Calculated properties

crystal, symmetry, theory, result
CrO2, "Pbcn, No. 60", MACE-MPA-0 (machine-learned potential), cell volume V 119.7 Å³; number of formula units Z 4; volume per atom 9.974 Å³
Bi2NiO4, "P4/ncc, No. 130", r2SCAN, cell volume 408.8 Å³; number of atoms in the cell 28
ZrTe5, "Cmcm, No. 63", BEEF-vdW, unit cell volume 874.4 Å³; number of atoms in the cell 24; volume per atom 36.43 Å³
hexagonal CsCdBr3, -, r2SCAN+rVV10, unit cell volume 336.2 Å³; number of formula units Z 2
ZrFe4Au, F-43m, PBEsol, unit cell volume 317.9 Å³; number of atoms in the cell 24; volume per atom 13.25 Å³
ScCr5, C2/m, PBEsol, cell volume (Z = 2) 148.9 Å³
TiNbO4, "Cmmm, No. 65", SevenNet-l3i5 (machine-learned potential), cell volume V 137.8 Å³; number of atoms in the cell 12
CsKAgLaCl6, "F-43m, No. 216", r2SCAN+rVV10, volume of the unit cell (40 atoms) 1272 Å³